DFT results

[r²SCAN+rVV10] AuCa(150) (Cmcm, No. 63): E_vac − EF = 3.03 eV
[r2SCAN meta-GGA] mu-Fe7Ta6(01-12), terminated by half a layer of Fe, with Ta, Fe and Ta2Fe2 beneath: E_vac − EF = 4.23 eV